Simulation summary

compound & symmetry & system & theory & remark & result \\
\hline
RbBeSnBr$_5$ & C2/c, no. 15 & - & r2SCAN+rVV10 & - & occupied Br 4p band center relative to the valence band maximum -2.53 eV \\
amorphous Si88K12 oxide & - & - & r2SCAN+rVV10 & a learned potential made the glass; the cells have voids & mass density (ρ) 2.22 g/cc \\
Na$_2$GeSeTe & P2$_1$/m, no. 11 & - & HSE & - & calculated VBM–CBM gap 1.27 eV \\
GeSi$_3$ & P2/m, no. 10 & under biaxial strain of -1% in the (010) plane & HSE & - & lowest zone-centre optic mode frequency (negative when imaginary) 81.62 cm⁻¹ \\